[r2SCAN] Pd5Pt2Zn2 in #9: energy above the hull (EAH) = 45 meV per atom, atomisation energy per atom = 4.16 eV/atom, N(E_F) = 1.00 per eV per atom, band value of the electronic specific heat coefficient = 21.15 mJ/(mol K²), density ρ = 13.22 g cm⁻³, formation energy E_f calculated with spin–orbit coupling (SOC) = -0.290 eV/atom
[PBEsol+DMFT] PdNi2Cd3 in #123: Sommerfeld coefficient γ = 7.722 mJ/(mol K²)
[r2SCAN] BeCdSi2P4 in I-4: softest optical mode frequency at q = 0 (negative if unstable) = 109.3 cm-1, average linear thermal expansion coefficient at room temperature = 4.648 10⁻⁶/K, overall Grueneisen parameter (T = 300 K) = 0.712, C_p at room temperature = 162.00 J/(mol K), absolute entropy at 298.15 K = 167.36 J/(mol K)
[PBEsol+DMFT] Co2Se3 (cobalt sesquiselenide), (0001) surface slab, around 10 angstroms thick, outermost cobalt swapped out for iron: Sommerfeld coefficient γ = 19.925 mJ/(mol K²)
[r2SCAN, quasi-harmonic to first order, at constant pressure, with the electrons' part, if any] Ba3GaN3 in P63/m: r2SCAN isobaric heat capacity at room temperature = 155.4 J/(mol K)
[r2SCAN] Lu2RhIr in #225: energy above the hull (EAH) = 0.0 meV per atom, atomisation energy per atom = 6.34 eV/atom, N(E_F) = 0.30 per eV per atom, band value of the electronic specific heat coefficient = 2.80 mJ/(mol K²), density ρ = 14.46 g cm⁻³, formation energy E_f calculated with spin–orbit coupling (SOC) = -1.036 eV/atom
[r2SCAN+rVV10] Bi2OS2 in #12: S_vib at 50 K = 31.0 J/(mol K), S_vib at 100 K = 70.5 J/(mol K), S_vib at 200 K = 132.0 J/(mol K), S_vib at 298 K = 175.0 J/(mol K), S_vib at 600 K = 257.5 J/(mol K), S_vib at 1000 K = 320.0 J/(mol K)
[r2SCAN+rVV10] melt-quenched amorphous (SiO2)0.627(B2O3)0.205(MgO)0.169 (remark: a learned potential made the glass): vibrational entropy at 300 K = 1.71 k_B per atom, ZPE = 109 meV per atom
[r2SCAN] Y2CoC4 in Ibam: energy above the hull (EAH) = 30 meV per atom, atomisation energy per atom = 6.57 eV/atom, N(E_F) = 0.21 per eV per atom, band value of the electronic specific heat coefficient = 3.43 mJ/(mol K²), density ρ = 5.24 g cm⁻³
[a learned potential, quasi-harmonic to first order, at constant pressure, without any electrons' part, on a structure that the potential relaxed and DFT didn't] LaZn9Al2 in #141: heat capacity at constant pressure at 300 K by a learned potential = 296 J/(mol K)
[r2SCAN] Y2Zn5In in #63: energy above the hull (EAH) = 23 meV per atom, atomisation energy per atom = 2.68 eV/atom, N(E_F) = 0.49 per eV per atom, band value of the electronic specific heat coefficient = 9.20 mJ/(mol K²), density ρ = 6.59 g cm⁻³
[r2SCAN+U] MnTi2O5 in #63: constant-volume heat capacity (Cv, 50 K) = 16.0 J/(mol K), constant-volume heat capacity (Cv, 100 K) = 56.0 J/(mol K), constant-volume heat capacity (Cv, 200 K) = 118.4 J/(mol K), constant-volume heat capacity (Cv, 298 K) = 151.2 J/(mol K), constant-volume heat capacity (Cv, 600 K) = 184.0 J/(mol K), constant-volume heat capacity (Cv, 1000 K) = 193.6 J/(mol K)